{"compound": "Sb₅Al₂P₂As₅", "space_group": "R3m", "method": "MACE-MPA-0 (machine-learned potential)", "volume of the unit cell (hexagonal axes) [Å³]": 1313, "number of formula units Z": 3}
{"compound": "YScP₂", "space_group": "R-3m", "method": "r²SCAN", "unit cell volume (hexagonal axes) [Å³]": 250.0, "number of atoms in the cell": 12}
{"compound": "NaCu₃ZrS₄", "space_group": "P-43m", "method": "r²SCAN", "cell volume (9 atoms) [Å³]": 190.1}
{"compound": "ZnHg₃S₃Te", "space_group": "Pmm2", "method": "MACE-MPA-0 (machine-learned potential)", "volume of the unit cell [Å³]": 181.2, "number of formula units Z": 1, "volume per atom [Å³]": 22.64}